Calculations on CrSiS₃ in C2/m (temperature: 300) with Boltzmann equation in r2SCAN+rVV10 (remark: without scattering by spins) yield a direction-averaged lattice thermal conductivity κL at 300 K from dispersion-corrected r2SCAN of 32.9 W/(m·K), a smallest eigenvalue of the κL tensor at 300 K (r2SCAN-BTE) of 2.84 W/(m·K) and a ratio of maximum to minimum directional lattice thermal conductivity at 300 K from the Boltzmann transport equation with the r2SCAN functional of 17.37.